Formula  Space group  System  Functional  Result
monoclinic Ba2SrSnSe4  P2/m, monoclinic  (001) facet, terminated by half a layer of BaSn, with 2 Se beneath, from the bulk band edges  r2SCAN+rVV10  surface ionization energy 3.20 eV
4H-cadmium bromide  -  electrons in the conduction band  HSE06 + SOC  Seebeck coefficient at 900 K (doping 1e+18 per cm³) -475 μV/K; Seebeck coefficient at 900 K (doping 1e+19 per cm³) -281 μV/K; Seebeck coefficient at 900 K (doping 1e+20 per cm³) -114 μV/K